Computed values

PBEsol run on ordered Hf₀.₅Zr₀.₅O₂ in I4₁/a finished: volume of the conventional unit cell (24 atoms) = 263.8 Å³
r²SCAN+rVV10 run on AgCrVSe₄ in P4₁22 finished: volume of the conventional unit cell = 599.5 Å³, number of formula units Z = 4, volume per atom = 21.41 Å³